compound & symmetry & case & theory & margin from the conduction edge up to the lowest empty d level by G0W0 from r2SCAN [eV] \\
\hline
Rb2KFeF6 & Fm-3m, #225 & start: r²SCAN & spin-polarised G₀W₀@r2SCAN & 0.00 \\